Simulation summary

r²SCAN gives La3Mg2Al (space group P4/mmm) an E_hull of 29 meV/atom, a cohesive energy of the solid of 3.34 eV atom⁻¹, a DOS at the Fermi level of 0.82 per eV per atom, a bare Sommerfeld coefficient of 11.64 mJ/(mol K²) and a theoretical density of 4.50 g/cm3. r²SCAN predicts that Ta2ZnGa2Al3 (space group P-4m2) has an E_hull of 58 meV/atom, a cohesive energy of the solid of 4.49 eV atom⁻¹, a DOS at the Fermi level of 0.23 per eV per atom, a bare Sommerfeld coefficient of 4.32 mJ/(mol K²), a theoretical density of 8.71 g/cm3 and a formation energy with SOC of -0.254 eV atom⁻¹. r²SCAN predicts that Pd2Pt5Al (space group Pbam) has an E_hull of 27 meV/atom, a cohesive energy of the solid of 5.39 eV atom⁻¹, a DOS at the Fermi level of 1.14 per eV per atom, a bare Sommerfeld coefficient of 21.44 mJ/(mol K²), a theoretical density of 16.91 g/cm3 and a formation energy with SOC of -0.358 eV atom⁻¹. r²SCAN predicts that Ca3UO6 (tricalcium uranate) (space group P2_1/c) has a C_v(50 K) of 34 J/(mol K), a C_v(100 K) of 92 J/(mol K), a C_v(200 K) of 170 J/(mol K), a C_v(298 K) of 204 J/(mol K), a C_v(600 K) of 236 J/(mol K) and a C_v(1000 K) of 244 J/(mol K). r2SCAN+rVV10 predicts that La8Ge3Se4S (space group R-3m) has an E_hull of 6 meV/atom, a cohesive energy of the solid of 5.62 eV atom⁻¹, a DOS at the Fermi level of 0.28 per eV per atom, a bare Sommerfeld coefficient of 10.4 mJ/(mol K²) and a theoretical density of 6.01 g/cm3. r2SCAN+U+rVV10 gives C4H8MnN2O6 (space group C2/c) a C_v(50 K) of 63 J/(mol K), a C_v(100 K) of 136 J/(mol K), a C_v(200 K) of 204 J/(mol K), a C_v(298 K) of 244 J/(mol K), a C_v(600 K) of 344 J/(mol K) and a C_v(1000 K) of 418 J/(mol K). r²SCAN gives BaRu2Ga3 (space group Cmcm) an E_hull of 37 meV/atom, a cohesive energy of the solid of 4.26 eV atom⁻¹, a DOS at the Fermi level of 0.54 per eV per atom, a bare Sommerfeld coefficient of 7.68 mJ/(mol K²) and a theoretical density of 7.72 g/cm3. r2SCAN+rVV10 gives Ce2Ga2IBr (space group P3m1) an E_hull of 3 meV/atom, a cohesive energy of the solid of 4.26 eV atom⁻¹, a DOS at the Fermi level of 0.09 per eV per atom, a bare Sommerfeld coefficient of 1.32 mJ/(mol K²) and a theoretical density of 5.80 g/cm3.